Formula; Space group; Functional; Phonon contribution to the basal-plane electrical resistivity at 300 K [uOhm cm]; c-axis electron-phonon resistivity at 300 K [uOhm cm]; Electron-phonon coupling strength λ; Conduction-electron mean free path at 300 K [nm]; observed
AlCu; P6₃/mmc, no. 194; DFT-r2SCAN; 8.450; 6.810; 0.263; 19.36; AlCu (C2/m): resistivity = 11.4 μΩ cm